DFT results

r²SCAN predicts that rhombohedral AlCdSbTe (space group R3m, #160) (temperature: 900, carriers: electrons, doping: 19) has a rate at which polar phonons scatter electrons in the pure crystal at 900 K of 76.7 per ps, an electrons' deformation potential of 5.0 eV and an electronic permittivity, as AMSET was given it of 9.0.